DFT results

| Crystal | Space group | System | Theory | E(1-/1+) - E_VBM [eV] | E_CBM - E(1-/1+) [eV] |
|---|---|---|---|---|---|
| ordered ZnSe₀.₅S₀.₅ | P-4m2 | F(S) | HSE06 hybrid DFT | 2.22 | 0.54 |